According to r²SCAN, CaHf(BO3)2 [R-3] (at 600 K) has a lattice thermal conductivity within one 100 nm grain (a) of 3.2 W/(m K), a lattice thermal conductivity within one 100 nm grain (b) of 3.2 W/(m K) and a lattice thermal conductivity within one 100 nm grain (c) of 1.7 W/(m K).
According to r²SCAN+U, brownmillerite-type FeMnCa2O5 (T/K = 300) has a lattice thermal conductivity within one 100 nm grain (a) of 3.4 W/(m K), a lattice thermal conductivity within one 100 nm grain (b) of 2.9 W/(m K) and a lattice thermal conductivity within one 100 nm grain (c) of 3.5 W/(m K).
At the r²SCAN+rVV10 level, Zn2P2S6 [C2/m] (T/K = 300) shows a lattice thermal conductivity within one 100 nm grain (a) of 1.4 W/(m K), a lattice thermal conductivity within one 100 nm grain (b) of 1.3 W/(m K) and a lattice thermal conductivity within one 100 nm grain (c) of 0.73 W/(m K).
At the r²SCAN level, Mo2DyCsO8 [P2/c] (T/K = 600) shows a lattice thermal conductivity within one 100 nm grain (a) of 0.49 W/(m K), a lattice thermal conductivity within one 100 nm grain (b) of 0.82 W/(m K) and a lattice thermal conductivity within one 100 nm grain (c) of 1.1 W/(m K).
At the r²SCAN+rVV10 level, GeP2 [Pbam] (T/K = 600) shows a lattice thermal conductivity within one 100 nm grain (a) of 2.7 W/(m K), a lattice thermal conductivity within one 100 nm grain (b) of 0.71 W/(m K) and a lattice thermal conductivity within one 100 nm grain (c) of 18 W/(m K).
At the r²SCAN+rVV10 level, Sn2Cd2Sb3P [C2] (T/K = 600) shows a lattice thermal conductivity within one 100 nm grain (a) of 1.1 W/(m K), a lattice thermal conductivity within one 100 nm grain (b) of 1.2 W/(m K) and a lattice thermal conductivity within one 100 nm grain (c) of 1.1 W/(m K).
According to r²SCAN, Ba2YbB2O6Cl [P21/m] (T/K = 600) has a lattice thermal conductivity within one 100 nm grain (a) of 1.0 W/(m K), a lattice thermal conductivity within one 100 nm grain (b) of 1.0 W/(m K) and a lattice thermal conductivity within one 100 nm grain (c) of 0.70 W/(m K).
According to r²SCAN+rVV10, BaAsS3 [P21/c] (T/K = 300) has a lattice thermal conductivity within one 100 nm grain (a) of 0.75 W/(m K), a lattice thermal conductivity within one 100 nm grain (b) of 0.78 W/(m K) and a lattice thermal conductivity within one 100 nm grain (c) of 1.1 W/(m K).